Computed values

compound  symmetry  theory  occupied Cs p-band center [eV]
elpasolite Cs2NaLaCl6  Fm-3m  r²SCAN+rVV10  -5.94